Simulation summary

Formula & Space group & Method & Volume of the conventional unit cell (Z = 1) [Å³] \\
\hline
MgNb2B6 (magnesium niobium boride) & P6/mmm, no. 191 & DFT (r2SCAN) & 82.60 \\